## monoclinic Ga1 La4 Se2 Te1 (space group No. 10)
r2SCAN+rVV10 results
electrons per atom (filled shells, Se 4p): 4.5
band centre from the Fermi level (filled shells, Se 4p): -4.15 eV

## monoclinic B2 O5 Sr1 Zn1 (space group No. 5)
r2SCAN shifted to the HSE06 gap results
onset of direct absorption at 1 per μm: 6.13 eV
calculated onset above band gap: 0.59 eV
onset of direct absorption at 10 per μm: 7.64 eV
direct absorption at 589 nm: 0.00 per μm
efficiency of an ideal solar cell 0.5 μm thick by direct absorption: 0.0 %

## beta′-TiCu4
GGA-PBEsol results
remark: without LO-TO splitting
highest zone-center phonon frequency: 278 cm⁻¹

## monoclinic O3 Rb2 Zn2 (space group No. 12)
r2SCAN meta-GGA results
quadrupole coupling size (Zn): 18.8 MHz
highest NQR line (Zn): 5.46 MHz

## monoclinic Ca3 Li4 N6 Si2 (space group No. 12), temperature: 300
Boltzmann equation in PET-MAD, on a structure that the potential relaxed and DFT didn't results
share of the lattice thermal conductivity that is tunnelling between modes at 300 K by the Boltzmann equation in a learned potential: 12.00 %
share of the heat-carrying phonons' scattering that is by four-phonon collisions at 300 K by the Boltzmann equation in a learned potential: 10.0 %
free path beyond which half of the heat is carried at 300 K by the Boltzmann equation in a learned potential: 9.3 nm
lattice thermal conductivity along a at 300 K by the Boltzmann equation in a learned potential: 4.32 W/(m K)
lattice thermal conductivity along b at 300 K by the Boltzmann equation in a learned potential: 3.48 W/(m K)
lattice thermal conductivity along c at 300 K by the Boltzmann equation in a learned potential: 4.22 W/(m K)

## tetragonal Al2 Au1 Ba1 Si1 (space group No. 107)
r2SCAN meta-GGA results
quadrupole coupling size (Al): 7.25 MHz
highest NQR line (Al): 2.04 MHz
field gradient's asymmetry (Si): 0.00

## monoclinic As1 Ba2 Sb1 Zn1 (space group No. 11)
r2SCAN+rVV10 results
rms displacement along one axis at 0 K (Ba): 0.043 Å
rms displacement along one axis at 0 K (Zn): 0.050 Å
rms displacement along one axis at 0 K (Sb): 0.043 Å
rms displacement along one axis at 0 K (As): 0.046 Å

## Ta4CoRh (space group P4/mcc)
r2SCAN meta-GGA results
unscreened plasma energy of free electrons: 3.05 eV
least unscreened plasma energy over polarisations: 2.90 eV
lowest plasmon: 17.94 eV
plasmonic quality −ε1/ε2 at 633 nm: 0.13
sunlight absorbed by an opaque piece: 37 %
daylight through a 10 nm film: 17 %